DFT results

r²SCAN+rVV10 with HSE06 band edges gives a phosphorus-for-selenium substitution in GeAsSe [Pnna] (growth conditions giving the lowest defect formation energy) a formation energy with Fermi level in mid gap of 0.99 eV. r²SCAN+rVV10 gives Ag2GeSiSe4 [Pmn2_1] an electrons per atom (filled shells, Ag 4d) of 9.9, a band centre from the valence band top (filled shells, Ag 4d) of -3.34 eV, an electrons per atom (filled shells, Ge 4s) of 1.8, a band centre from the valence band top (filled shells, Ge 4s) of -7.00 eV, an electrons per atom (filled shells, Ge 4p) of 2.0 and an electrons per atom (filled shells, Si 3p) of 2.3. GAM predicts that CSe2 (carbon diselenide) [Cmce] (P = 3 GPa) (remark: doubtful: it includes the strain energy of another functional's geometry) has an enthalpy relative to the P42/mnm structure of -26.55 meV/atom. r²SCAN+rVV10 gives the Mo3Ru2Ni (11-20) surface [P-6m2] (8.2 Å thin film) a density of states within about 0.2 eV of the Fermi level of 1.013 states/eV per atom. r²SCAN gives ScAlSn [I4/mmm] a density of states within about 0.2 eV of the Fermi level of 0.417 states/eV per atom, a Drude plasma energy (mean over directions) of 3.631 eV, a Drude plasma energy (in the basal plane) of 3.536 eV, a Drude plasma energy (along c) of 3.814 eV, a resistivity times mean free path, ρλ (mean over directions) of 19.68 10⁻¹⁶ Ω m² and a resistivity times mean free path, ρλ (in the basal plane) of 21.30 10⁻¹⁶ Ω m². r²SCAN gives LaCr2Al20 [Fd-3m] a rms displacement along one axis at 298 K (La) of 0.070 Å, a rms displacement along one axis at 298 K (Cr) of 0.067 Å and a rms displacement along one axis at 298 K (Al) of 0.095 Å. strained cells' stresses (r²SCAN+rVV10) predicts that CdSb2 [P21/c] has a longitudinal modulus, as AMSET was given it of 57 GPa. r²SCAN gives the (212) surface of NaCu4Cd2ZnGa4 [P4/mbm] a surface energy of 0.88 J/m².